2e15 cm⁻³ doped 4H-GaN of thickness 40 µm by VASP (PBE) => reverse breakdown voltage VBR 4400 V, tunneling current density at breakdown (log10) -1.04 A/cm², v_drift of electrons at breakdown 1.04 10⁷ cm/s, impact ionization (II) threshold for holes 2.98 eV
10 µm zinc-blende AlGaN₂ layer doped at 1×10¹⁶ cm⁻³ by VASP (mBJ) => reverse breakdown voltage VBR 2900 V, E_crit 3.93 MV/cm, tunneling current density at breakdown (log10) -10.3 A/cm², field strength for an electron impact ionisation rate of 10⁴ per cm 4.13 MV/cm
GaP region 1.6 µm thick with a doping level of 1 × 10¹⁵ cm⁻³ by diode avalanche simulation with ionisation coefficients from HSE06-matched PBE bands and PBE phonons => reverse breakdown voltage VBR 73.3 V